Simulation summary

1. substitutional Pt on the Ti site at the C49-TiSi₂(010)/Si₀.₅Ge₀.₅(001) interface, 2D concentration of 1.62×10¹⁴ atoms per cm²: r2SCAN meta-GGA (remark: another sort of site lies lower; an idealized interface; this method failed its lab check) segregation energy (from the interior of C49-TiSi2) -2.37 eV
2. TiN(001)/InP(001) interface with Te substituted for P, 2D concentration of 1.43×10¹⁴ atoms per cm²: r2SCAN meta-GGA (remark: the reference site may not be converged; a lone dopant may differ; an idealized interface; this method failed its lab check on Si and Ge) segregation energy (from the interior of InP) -1.33 eV